Simulation summary

[DFT-r2SCAN] RhRuHf2 (Pmma): calculated band gap with SOC = 0.00 eV